Crystal	Symmetry	Theory	Specific heat cv at 298 K [kJ/(kg K)]
Mg2VO3(PO4)	Cm, monoclinic	r²SCAN	0.767
Sr3Ge2P4	P21/c, monoclinic	r2SCAN+rVV10	0.389
RbBa2(N3)5	P2/c	r²SCAN	0.547
CsHoCdTe3	Cmcm, orthorhombic	r2SCAN+rVV10	0.185